When Co3RhSi8 [Pm-3m, no. 221] is calculated with HSEsol (remark: doubtful: it includes the strain energy of another functional's geometry), the energy of mixing from CoSi2 and RhSi2 in the Fm-3m structure is 4.550 meV/atom.